compound; symmetry; functional; result
CsRbNaF3; P21/m; r2SCAN; "Cs 5p electron count per atom (filled states) 5.9; centre of gravity of the occupied Cs 5p states with respect to the top of the valence band -5.23 eV; Rb 4p electron count per atom (filled states) 6.0; centre of gravity of the occupied Rb 4p states with respect to the top of the valence band -7.49 eV; F 2p electron count per atom (filled states) 5.8; centre of gravity of the occupied F 2p states with respect to the top of the valence band -0.50 eV"
Y6BiSb2As3; C2/m; r2SCAN+rVV10; "Y 4d electron count per atom (filled states) 1.9; Bi 6s electron count per atom (filled states) 1.6; occupied Bi 6s band center relative to the Fermi level -10.63 eV; Bi 6p electron count per atom (filled states) 3.8; occupied Bi 6p band center relative to the Fermi level -2.01 eV; Sb 5s electron count per atom (filled states) 1.5"
Y4PtIn3; P4/mmm; r2SCAN; "In 5p electron count per atom (filled states) 2.3; occupied In 5p band center relative to the Fermi level -2.21 eV"
Ni2CoTe4; Imma; r2SCAN; "Ni 3d electron count per atom (filled states) 8.9; occupied Ni 3d band center relative to the Fermi level -2.21 eV; Co 3d electron count per atom (filled states) 8.0; occupied Co 3d band center relative to the Fermi level -1.90 eV; Te 5s electron count per atom (filled states) 1.8; occupied Te 5s band center relative to the Fermi level -11.98 eV"
Na3AgO2; Ibam; r2SCAN; "Ag 4d electron count per atom (filled states) 9.7; centre of gravity of the occupied Ag 4d states with respect to the top of the valence band -3.79 eV; O 2p electron count per atom (filled states) 5.3; centre of gravity of the occupied O 2p states with respect to the top of the valence band -1.95 eV"
Mn2WAl; Fm-3m; r2SCAN; "Mn 3d electron count per atom (filled states) 5.7; occupied Mn 3d band center relative to the Fermi level -2.84 eV; W 5d electron count per atom (filled states) 5.1; occupied W 5d band center relative to the Fermi level -2.87 eV; Al 3p electron count per atom (filled states) 2.7; occupied Al 3p band center relative to the Fermi level -3.54 eV"
CdHf2TeO8; Cmmm; r2SCAN; "Cd 4d electron count per atom (filled states) 9.9; centre of gravity of the occupied Cd 4d states with respect to the top of the valence band -6.08 eV; Hf 5d electron count per atom (filled states) 1.7; centre of gravity of the occupied Hf 5d states with respect to the top of the valence band -3.49 eV; Te 5s electron count per atom (filled states) 0.7; centre of gravity of the occupied Te 5s states with respect to the top of the valence band -9.88 eV"
Ti5AlSn2; I4/mcm; r2SCAN; "Sn 5p electron count per atom (filled states) 3.2; occupied Sn 5p band center relative to the Fermi level -2.85 eV"